Q: What does PBEsol+DMFT give for the (001) surface of PrNiGe2 [Cmcm] (4.2 Å film)?
A: The Sommerfeld coefficient γ is 9.096 mJ/(mol K²).